- orthorhombic Cu5 Ga1 La6 (No. 65): r²SCAN nearest neighbours (La–Cu) 3.08 Å, nearest neighbours (La–Ga) 3.22 Å
- tetragonal Pd5 Pt3 (No. 119): r²SCAN nearest neighbours (Pd–Pt) 2.75 Å, nearest neighbours (Pd–Pd) 2.76 Å
- hexagonal Ba1 In2 Rh3 (No. 191): r²SCAN nearest neighbours (Rh–In) 2.68 Å, nearest neighbours (Ba–In) 3.43 Å
- trigonal Br6 K1 Np1 Pu1 (No. 163): r²SCAN+U nearest neighbours (Np–Br) 2.92 Å, nearest neighbours (Pu–Br) 3.01 Å, nearest neighbours (K–Br) 3.32 Å
- trigonal Ac1 H1 Li1 Sb1 (No. 156): r²SCAN nearest neighbours (Li–H) 1.99 Å, nearest neighbours (Ac–H) 2.66 Å, nearest neighbours (Li–Sb) 2.66 Å
- tetragonal Au1 Ir1 Zr6 (No. 139): r²SCAN nearest neighbours (Zr–Au) 2.89 Å, nearest neighbours (Zr–Ir) 2.89 Å, nearest neighbours (Zr–Zr) 3.12 Å
- MgSn2O3 (Pnma): r²SCAN nearest neighbours (Mg–O) 1.99 Å, nearest neighbours (Sn–O) 2.09 Å
- monoclinic Ce1 Cs2 Li2 Se4 (No. 12): r²SCAN+rVV10 nearest neighbours (Li–Se) 2.54 Å, nearest neighbours (Ce–Se) 2.84 Å, nearest neighbours (Cs–Se) 3.64 Å
- monoclinic F6 N1 O2 Rh1 (No. 10): r²SCAN+rVV10 nearest neighbours (N–O) 1.12 Å, nearest neighbours (Rh–F) 1.83 Å
- Cr2MnFeAl2 (P4mm): r²SCAN nearest neighbours (Fe–Al) 2.52 Å, nearest neighbours (Cr–Fe) 2.53 Å, nearest neighbours (Cr–Al) 2.62 Å, nearest neighbours (Cr–Mn) 2.68 Å
- tetragonal Cu2CmO4 (No. 88): r²SCAN+U nearest neighbours (Cu–O) 1.89 Å, nearest neighbours (Cm–O) 2.43 Å
- rhombohedral Bi2 Pd2 Pt1 (No. 166): r²SCAN nearest neighbours (Pd–Bi) 2.75 Å, nearest neighbours (Pd–Pd) 2.75 Å, nearest neighbours (Pd–Pt) 2.84 Å